[Eliashberg theory (on r2SCAN's linear response, with PBEsol's spin-orbit correction)] Sc2IrIn (P4/mmm): r2SCAN electronic specific heat coefficient γ, including any spin-orbit correction = 6.38 mJ/(mol K²), superconducting transition temperature from anisotropic Eliashberg theory in r2SCAN, including any correction for spin-orbit coupling = 0.4 K, EPC constant λ (r2SCAN, SOC-corrected where applicable) = 0.38, isotropic Eliashberg Tc (r2SCAN, SOC-corrected where applicable) = 0.0 K, electron–phonon coupling constant times mean square phonon energy = 121 meV², logarithmic average phonon frequency ω_log in r2SCAN, including any spin-orbit correction = 11.9 meV
[DFT (r2SCAN)] CaNiPdGa₂ (I4̄m2): real relative permittivity (n² − k²) at 633 nm = -8.3, imaginary dielectric function ε2(633 nm) = 14
[r2SCAN+rVV10 with HSE06 band edges] Sr₄As₂O (I4/mmm), Fe_Sr center, 4c position, (x, y, z) = (0, 0.5, 0), growth chemical potentials minimizing the defect's E_form: formation energy E_f of the defect with charge +1 for a Fermi level at the top of the valence band = 1.14 eV, formation energy E_f of the defect with charge 0 for a Fermi level at the top of the valence band = 1.51 eV, formation energy E_f of the defect with charge -1 for a Fermi level at the top of the valence band = 3.21 eV, formation energy E_f of the defect with charge -2 for a Fermi level at the top of the valence band = 5.69 eV
[hybrid DFT (HSE06)] ordered Ta₀.₂₅Nb₀.₇₅CoP (Pm), pressure: 9 GPa: density of states N(E) averaged over approximately EF ± 0.4 eV = 0.448 states/eV per atom
[RPBE] (0 0 1)-oriented Eu₂Si surface (Pnma): DFT-RPBE adsorption energy E_ads of N = -1.14 eV
[rev-vdW-DF2] TiPt₃CuAg (Pm): density of states N(E) averaged over approximately EF ± 0.4 eV = 0.439 states/eV per atom
[DFT (r2SCAN)] Au₄Zn₃Al (I4/mmm): real relative permittivity (n² − k²) at 633 nm = -15, imaginary dielectric function ε2(633 nm) = 21
[DFT (r2SCAN)] TiW₃ (P4/mmm): average on-site IFC (Ti) = 205 N/m, average on-site IFC (W) = 254 N/m
[DFT (r2SCAN)] NiGa₂ (I4/mmm): absorptive part of the interband relative permittivity at 3 eV = 17, absorptive part of the interband relative permittivity at 5 eV = 8.8
[DFT (r2SCAN)] ZrCo₄Ni (F4̄3m): absorption cross section per particle volume (C_abs/V) for a small sphere immersed in water, 400 to 700 nm = 12 μm²/μm³, absorption cross section per particle volume (C_abs/V) for a small sphere immersed in water, 700 to 1350 nm = 3.8 μm²/μm³
[DFT (r2SCAN)] La6Ge2N (P21/c): NN La–N separation = 2.57 Å, NN La–Ge separation = 3.09 Å
[r2SCAN+rVV10] K₂Mn₂C₁₂O₁₂·2H₂O (P2₁/c): volume scaling exponent of the magnetic moment = 0.04, B = 39.8 GPa
[DFT (r2SCAN)] YScIrCu (F4̄3m): Y 4d partial density of states at the Fermi level per eV per Y atom = 0.59, Sc 3d partial density of states at the Fermi level per eV per Sc atom = 0.58, Ir 5d partial density of states at the Fermi level per eV per Ir atom = 0.36, Cu 3d partial density of states at the Fermi level per eV per Cu atom = 0.12
[DFT (r2SCAN)] (1 0 0)-oriented YRh₃O₆ surface (Cmmm), terminated by 2 O over 2 Rh and, on the other side, terminated by YRhO₂ over 2 O: average surface energy of the two slab faces = 1.82 J m-2, mean direction-averaged surface stress (tensile positive) = 1.2 N/m
[r2SCAN+U+rVV10] CsCo2InCl8 (R-3): electron mass m* in the basal (ab) plane = 2.4 m₀, effective electron mass in the c direction = 11 m₀
[DFT (r2SCAN)] Ba₂Pt₆SiAs (R3̄m): density of states at the Fermi level with spin-orbit coupling = 0.40 per eV per atom
[r2SCAN+U] CaV(BO₃)₂ (P1̄): root mean square displacement (RMSD) of B along the crystallographic a axis at 298 K = 0.068 Å, u_rms(B) along b at 298 K = 0.070 Å, root mean square atomic displacement (B, ∥ c, 298 K) = 0.081 Å, root mean square displacement (RMSD) of O along the crystallographic a axis at 298 K = 0.076 Å, u_rms(O) along b at 298 K = 0.077 Å, root mean square atomic displacement (O, ∥ c, 298 K) = 0.095 Å
[DFT (r2SCAN)] Pd₂AsTe (P2₁/c): average Bader charge of Pd = -0.09 e, average Bader charge of As = 0.09 e, average Bader charge of Te = 0.09 e
[SevenNet-l3i5 (machine-learned potential)] Zn₂Sn₂BiAsSb₂ (P1): mean atomic volume = 31.7 Å³/atom
[hybrid DFT (HSE06)] SrCoZnP (P4/nmm): max. abs. magnetic moment per Co atom (within atomic spheres) = 0.81 Bohr magnetons
[r2SCAN+rVV10] Ba₃ZnGa (Cmcm): elastic modulus c44 = 9.1 GPa, elastic modulus c55 = 14.0 GPa, elastic modulus c66 = 9.0 GPa
[DFT (r2SCAN)] Ce3AlS6 (Cmc21): magnetic moment per atom = 0.30 μB per atom
[HSE06+D3(BJ)] Ti4SnS10 (C2/m): calculated energy band gap = 0.94 eV
[r2SCAN with spin–orbit coupling] AuAsSe (Pca2₁) (remark: The undoped crystal's own electrons and holes change the coefficient by 10 μV/K or more up to 10¹⁹ per cm³ at 600 K and up to 10¹⁹ at 900 K, and the second set's often at heavier doping and lower temperature too. Those values, of which some even have their sign reversed, hang on the gap, and on giving electrons and holes the same relaxation time. r2SCAN usually makes a gap too narrow. HSE06 gives these bands a gap of 0.71 eV): S (undoped, 300 K) = -133 μV K⁻¹, S (undoped, 600 K) = -57 μV K⁻¹, S (undoped, 900 K) = -31 μV K⁻¹